r²SCAN run on CoZnGa intermetallic (P4/nmm) finished: magnetic moment = 0.0 μ_B/atom
r²SCAN run on Mg4RhZn intermetallic (I422) finished: magnetic moment = 0.0 μ_B/atom
PBEsol run on TiMn2Ga intermetallic (Fm-3m), +2.4% biaxial strain in the (001) plane, other dimensions held (remark: doubtful) finished: magnetic moment = 0.7 μ_B/atom
r2SCAN+U run on BaNi2Sc8O15 (barium nickel scandium oxide) (Cmc21) finished: magnetic moment = 0.0 μ_B/atom
r²SCAN run on Cu3AmTe3 (copper americium telluride) (R-3) finished: magnetic moment = 0.9 μ_B/atom
r²SCAN run on Mn3Pt2 intermetallic (P4/mmm) (remark: not the ground state) finished: magnetic moment = 2.6 μ_B/atom
SCAN+rVV10 run on Rb2TaMnF6 (rubidium tantalum manganese fluoride) (Fm-3m) (remark: doubtful: a reported test of magnetic order or of stability may not show what is said of it) finished: magnetic moment = 0.2 μ_B/atom
PBEsol run on PtFe5 intermetallic (C2/m), spins ferromagnetic finished: magnetic moment = 2.3 μ_B/atom
HSE06 run on MnPtNi6 intermetallic (P4/mmm), 2 + 2 superlattice finished: magnetic moment = 1.2 μ_B/atom
PBEsol run on Hf2CoNi6 intermetallic, (001) film, about 12 Å thick (on the ordered crystal's own axes), with Pd for the outermost Ni finished: magnetic moment = 0.1 μ_B/atom
r²SCAN run on Sc5MgSi (scandium magnesium silicide) (Pbcm) (remark: the magnetic order is undecided) finished: magnetic moment = 0.1 μ_B/atom
r2SCAN+rVV10 run on Ba2ThSn2P4 (barium thorium tin phosphide) (P-3m1) finished: magnetic moment = 0.0 μ_B/atom
PBEsol run on PbThTeO6 (P212121) finished: magnetic moment = 0.0 μ_B/atom
HISS run on B2 iron monoaluminide, +1% uniaxial strain along [110] (remark: doubtful: the cells may be in different spin or electronic states, so their differences needn't come from the stated change) finished: magnetic moment = 1.0 μ_B/atom
r2SCAN+rVV10 run on SrSnGe (strontium tin germanide) (Pnma) finished: magnetic moment = 0.0 μ_B/atom
r²SCAN run on GdRu4B4 (I41/acd) finished: magnetic moment = 0.0 μ_B/atom
MS2 run on TiHg intermetallic (P4/nmm) finished: magnetic moment = 0.2 μ_B/atom
r2SCAN+rVV10 run on CaCd4O5 (calcium cadmium oxide) (P-6m2) finished: magnetic moment = 0.0 μ_B/atom
PBEsol run on rhombohedral bismuth iron oxide, +4.5% shear strain between [1-100] and [0001] finished: magnetic moment = 0.0 μ_B/atom [experiment: BiFeO3 (perovskite): saturation moment per atom = 0.01 μB (in a saturating field, 5 K, weak ferromagnetism of canted antiferromagnet, epitaxial film, SQUID magnetometry)]
r²SCAN run on V4Au2CN (P-3m1) finished: magnetic moment = 0.0 μ_B/atom
PBEsol run on Lu2BC2 (I4/mmm) finished: magnetic moment = 0.0 μ_B/atom
r²SCAN run on Cu2Si2As3P (Pmn21) finished: magnetic moment = 0.0 μ_B/atom
PBEsol+U run on Ba6Ni2S7O (C2) finished: magnetic moment = 0.2 μ_B/atom
r2SCANh run on Ni2Zn14Si17P31 (P2) finished: magnetic moment = 0.0 μ_B/atom
r²SCAN run on Hf5Nb2C6O2 (R-3m) finished: magnetic moment = 0.0 μ_B/atom
r2SCAN+rVV10 run on mitrofanovite Pt3Te4 (R-3m) finished: magnetic moment = 0.0 μ_B/atom
r²SCAN run on CaNbSi2O7 (C2) finished: magnetic moment = 0.1 μ_B/atom
r²SCAN run on GdYRh2Ga intermetallic (Imm2) finished: magnetic moment = 0.0 μ_B/atom
r²SCAN run on Eu2H3Br (P-3m1) finished: magnetic moment = 2.3 μ_B/atom
r²SCAN run on Ba3OsO6 (barium osmium oxide) (P-1) finished: magnetic moment = 0.0 μ_B/atom
PBEsol run on Zr3GeO8 (I-42m) finished: magnetic moment = 0.0 μ_B/atom
r2SCAN+rVV10 run on Sn3NbTe5 (Cm) finished: magnetic moment = 0.0 μ_B/atom